DFT results

DFT-r2SCAN run on FeMnTaTi [F4̄3m, #216] finished: electrons per atom (filled shells, Fe 3d) = 6.9, band centre from the Fermi level (filled shells, Fe 3d) = -2.25 eV
r2SCAN+rVV10 run on AgCs₂Se₆ [P1̄, #2] finished: electrons per atom (filled shells, Cs 5p) = 6.0, band centre from the Fermi level (filled shells, Cs 5p) = -8.64 eV, electrons per atom (filled shells, Ag 4d) = 9.7, band centre from the Fermi level (filled shells, Ag 4d) = -4.30 eV, electrons per atom (filled shells, Se 4p) = 4.4, band centre from the Fermi level (filled shells, Se 4p) = -2.98 eV
r2SCAN+rVV10 run on SrPd2Bi [R-3m] finished: electrons per atom (filled shells, Pd 4d) = 9.5, band centre from the Fermi level (filled shells, Pd 4d) = -2.78 eV, electrons per atom (filled shells, Bi 6s) = 1.7, band centre from the Fermi level (filled shells, Bi 6s) = -11.47 eV, electrons per atom (filled shells, Bi 6p) = 3.8, band centre from the Fermi level (filled shells, Bi 6p) = -3.06 eV
r2SCAN+rVV10 run on elpasolite LaLiCs₂Cl₆ finished: electrons per atom (filled shells, Cs 5p) = 6.0, band centre from the valence band top (filled shells, Cs 5p) = -5.88 eV, electrons per atom (filled shells, La 5d) = 1.6, electrons per atom (filled shells, La 4f) = 0.2, band centre from the valence band top (filled shells, La 4f) = -0.63 eV, electrons per atom (filled shells, Cl 3p) = 5.6